Computed values

Compound & Space group & Method & Remark & Result \\
\hline
cubic Al1 Mn1 & No. 221 & r2SCAN+rVV10 & doubtful & unit cell volume (Z = 1) 27.55 Å³ \\
spinel CdIn2O4 & Fd-3m & r²SCAN & - & unit cell volume (Z = 8) 784.6 Å³; volume per atom 14.01 Å³ \\
CeAl2Ge2 & P-3m1 & PET-OMat-S (machine-learned potential) & - & unit cell volume 109.6 Å³; number of atoms in the cell 5 \\
tetragonal Ac1 Cr1 O4 Sr1 & No. 107 & r2SCAN+U & - & unit cell volume 194.0 Å³; number of formula units Z 2 \\
delafossite YCuO2 & R-3m & r2SCAN+rVV10 & - & unit cell volume (hexagonal axes) 182.2 Å³; number of atoms in the cell 12 \\
RuAl15C8 & P3m1 & r²SCAN & - & unit cell volume (Z = 1) 312.2 Å³; volume per atom 13.01 Å³ \\
cubic Ir1 Sb1 Te1 & No. 198 & LDA+U & - & unit cell volume (Z = 4) 259.8 Å³ \\
Nb6CN5 & C2/m & PET-OMAD-S (machine-learned potential) & - & unit cell volume (24 atoms) 255.7 Å³ \\